First-principles data

Crystal	Space group	Case	Method	Phonon frequency below which 50% of the heat is carried [cm^-1]	Phonon frequency below which 90% of the heat is carried [cm^-1]
AlP (aluminum phosphide)	P4₂/mnm	at 300 K	DFT (r2SCAN)	99	197
SrBe₃O₄ (strontium beryllium oxide)	P6̄2c	at 300 K	DFT (r2SCAN)	191	558